compound; space group; theory; lowest optical phonon at Γ (negative if imaginary) by r2SCAN [cm⁻¹]; highest phonon at Γ without the LO shift by r2SCAN [cm⁻¹]; lowest phonon among the waves that double the cell (negative if imaginary) by r2SCAN [cm⁻¹]; most imaginary phonon (negative, or 0 if there is none) by r2SCAN [cm⁻¹]; top of the phonon spectrum by r2SCAN [cm⁻¹]; mean phonon frequency by r2SCAN [cm⁻¹]
tetragonal BeSiS₃; P4₂/mnm, #136; r²SCAN, harmonic; 70; 618; 37; 0; 627; 340
hexagonal MgAuGa; P-62m, #189; r²SCAN, harmonic; 65; 244; 1; 0; 244; 139